* LiGaSiO4 (R3): r²SCAN max. longitudinal piezo coefficient e 0.11 C/m², longitudinal piezoelectric d constant maximised over direction 0.6 pC/N, maximum shear piezoelectric coefficient d 1.0 pC/N, magnitude of the hydrostatic piezoelectric coefficient d_h 0.2 pC/N, largest longitudinal open-circuit electric field per unit uniaxial stress 12.0 mV m/N, max. coupling kt² 0.1 %